Calculated properties

r2SCAN0+SOC gives CsRbLi₄Cl₆ (No. 12) a unit cell volume of 566.0 Å³ and a number of formula units Z of 2.
r2SCAN+rVV10 gives C₁₂H₂₈Cd₃N₃₀O₂ (No. 5) a unit cell volume of 1342 Å³, a number of atoms in the cell of 150 and a volume per atom of 8.950 Å³.
PBEsol gives SrZrBiSbO₈ (No. 8) a unit cell volume of 331.4 Å³ and a number of atoms in the cell of 24.
r2SCAN+rVV10 gives CsSnICl₂ (No. 26) a unit cell volume of 382.0 Å³ and a number of atoms in the cell of 10.
MACE-MPA-0 (machine-learned potential) gives gallium nitride (GaN) (No. 136) a unit cell volume of 97.15 Å³, a number of atoms in the cell of 8 and a volume per atom of 12.14 Å³.
r²SCAN predicts that Ba₂PtSiO₆ (No. 70) has a unit cell volume of 2403 Å³, a number of formula units Z of 16 and a volume per atom of 15.02 Å³.
r²SCAN gives Ag₂ZnF₄ (No. 55) a unit cell volume (Z = 2) of 183.7 Å³.
r²SCAN gives Sc2In2S (R-3m) a unit cell volume (hexagonal axes, 15 atoms) of 339.0 Å³.
r2SCAN+U predicts that CsMn(PO₄)₂ (No. 12) has a unit cell volume (Z = 2) of 361.9 Å³.
r2SCAN-L gives MgNbNi2 (P4/mmm) a unit cell volume (4 atoms) of 55.81 Å³.
PET-OMat-S+D3(BJ) (machine-learned potential) predicts that HfCl4 (P2/c) has a unit cell volume (10 atoms) of 274.0 Å³.
SevenNet-l3i5 (machine-learned potential) predicts that Li₆BiAsO₈ (No. 3) has a unit cell volume of 156.1 Å³, a number of formula units Z of 1 and a volume per atom of 9.757 Å³.
MACE-MPA-0 (machine-learned potential) gives B2AlSb3 (Imm2) a unit cell volume (12 atoms) of 259.0 Å³.
PBEsol gives BaSrHf₂O₆ (No. 225) a unit cell volume of 564.6 Å³ and a number of atoms in the cell of 40.
r²SCAN predicts that Fe₃Al₂ (No. 43) has a unit cell volume (Z = 8) of 505.6 Å³.
PBEsol gives RuCo3Ni4Ge4 (P3m1) a unit cell volume (Z = 1) of 139.8 Å³.
PBEsol gives MgCd₃Se₂S₂ (No. 6) a unit cell volume of 206.0 Å³ and a number of atoms in the cell of 8.
MACE-MPA-0 (machine-learned potential) predicts that Zn₂SO (No. 6) has a unit cell volume (12 atoms) of 190.4 Å³.
r2SCAN+U gives KCuIn₂O₄ (No. 164) a unit cell volume of 112.7 Å³ and a number of atoms in the cell of 8.
r²SCAN gives bismuth tantalate (BiTaO₄) (No. 63) a unit cell volume (Z = 4) of 422.3 Å³.
LDA gives Ta4WMo (P4/mmm) a unit cell volume of 98.52 Å³, a number of formula units Z of 1 and a volume per atom of 16.42 Å³.
r²SCAN predicts that Cu12As4S13 (I-43m) has a unit cell volume of 1045 Å³ and a number of formula units Z of 2.
HSE06+D3 predicts that Na₆Si₃OS₈ (No. 14) has a unit cell volume of 1466 Å³ and a number of atoms in the cell of 72.
PBEsol predicts that NbW₈ (No. 139) has a unit cell volume of 285.4 Å³ and a number of atoms in the cell of 18.
r2SCAN+SOC predicts that MgZnGeS₄ (No. 82) has a unit cell volume of 305.1 Å³ and a number of atoms in the cell of 14.
revPBE+D3 predicts that β-K2SO4-type thallium selenate (remark: D3 may have made this false) has a unit cell volume (Z = 4) of 587.7 Å³.
r²SCAN predicts that SrBiSb (No. 11) has a unit cell volume of 201.0 Å³ and a number of atoms in the cell of 6.
r2SCAN+U gives BaSrNiWO6 (F-43m) a unit cell volume of 511.6 Å³ and a number of formula units Z of 4.
r2SCAN+rVV10 predicts that grumiplucite (Bi₂HgS₄) has a unit cell volume of 709.5 Å³ and a number of formula units Z of 4.
r²SCAN predicts that RuCuAl₂ (No. 225) has a unit cell volume of 209.1 Å³ and a number of atoms in the cell of 16.
HSEsol gives Mg₂₆SnSe₂₇ (No. 216) a unit cell volume (216 atoms) of 5672 Å³.
r²SCAN gives Na₄Si₃Ge (No. 25) a unit cell volume of 191.0 Å³ and a number of formula units Z of 1.